{"formula": "tin(100)/palladium monosilicide (111) (MnP structure) interface", "xc": "r2SCAN+rVV10", "ideal work of separation [J m⁻²]": 1.53, "work of adhesion (limited to the metal's work of cohesion) [J m⁻²]": 1.19, "contact angle θ [°]": 0, "separation between the metal and substrate slabs [Å]": 1.79}
{"formula": "mercury zinc sulfide (HgZnS₂)", "sg": "No. 160", "xc": "r²SCAN", "remark": "doubtful", "κL,c(300 K) [W m⁻¹ K⁻¹]": 1.340}
{"formula": "ScAl₃C₃(0001)/KTbS₂(0001) junction", "xc": "r2SCAN+rVV10 with HSE06 band edges", "remark": "4f levels left out", "barrier height for holes going from ScAl₃C₃ to KTbS₂ [eV]": 2.37, "barrier height for electrons going from KTbS₂ to ScAl₃C₃ [eV]": -0.04}
{"formula": "Sr₂Mo₆O(OH)₂S₅", "sg": "No. 11", "xc": "GGA-PBEsol", "ΔHf [eV per atom]": -1.2}
{"formula": "copper rhodium selenide (CuRhSe₂)", "sg": "No. 166", "xc": "r²SCAN", "shortest Cu–Se bond length [Å]": 2.26, "shortest Rh–Se bond length [Å]": 2.49}
{"formula": "SrBe2N2", "sg": "I4/mcm", "xc": "r²SCAN", "single-crystal elastic constant C11 [GPa]": 286, "single-crystal elastic constant C12 [GPa]": 163, "single-crystal elastic constant C13 [GPa]": 29.3, "single-crystal elastic constant C33 [GPa]": 135, "single-crystal elastic constant C44 [GPa]": 47.5, "single-crystal elastic constant C66 [GPa]": 171}
{"formula": "Ba₂SiS₂Se₂", "sg": "No. 11", "xc": "PET-OMat-S (machine-learned potential)", "ΔHf [eV per atom]": -1.6}
{"formula": "C₁₄H₁₀ClP", "sg": "No. 4", "xc": "r2SCAN+rVV10", "electron effective mass mn* (density of states) [m_0]": 3.7, "NC (300 K) [per cm³]": 1.8e+20, "energy offset of the second conduction band from the first [eV]": 0.01, "mh [m_0]": 27, "hole DOS effective mass [m_0]": 12, "VB effective density of states at 300 K [per cm³]": 9.8e+20}
{"formula": "strontium yttrium selenide (Sr₂YSe₃)", "sg": "No. 164", "xc": "r2SCAN+rVV10", "perceptual lightness L*": 30, "a* value": 4, "CIELAB b*": -19, "chroma (C*ab)": 19}
{"formula": "molybdenum trichloride oxide", "sg": "No. 14", "xc": "r2SCAN+U+rVV10", "rms atomic displacement of molybdenum per Cartesian direction at 0 K [Å]": 0.044, "rms atomic displacement of oxygen per Cartesian direction at 0 K [Å]": 0.077, "rms atomic displacement of chlorine per Cartesian direction at 0 K [Å]": 0.062}
{"formula": "distrontium titanate", "sg": "No. 14", "case": "positive charge carriers (holes)", "xc": "r2SCAN + SOC", "remark": "The holes are so heavy that they may hop rather than move in bands, which the calculation assumes", "maximum S²σ/τ at 300 K [×10¹⁰ W/(m K² s)]": 6.9, "maximum S²σ/τ at 600 K [×10¹⁰ W/(m K² s)]": 8.7, "maximum S²σ/τ at 900 K [×10¹⁰ W/(m K² s)]": 9.4}
{"formula": "Ca2AlNbO6", "sg": "P21/c", "xc": "r²SCAN", "vibrational free energy F_vib at T = 50 K [meV atom⁻¹]": 69, "vibrational free energy F_vib at T = 100 K [meV atom⁻¹]": 69, "vibrational free energy F_vib at T = 200 K [meV atom⁻¹]": 61, "vibrational free energy F_vib at T = 298 K [meV atom⁻¹]": 47, "vibrational free energy F_vib at T = 600 K [meV atom⁻¹]": -32, "vibrational free energy F_vib at T = 1000 K [meV atom⁻¹]": -192}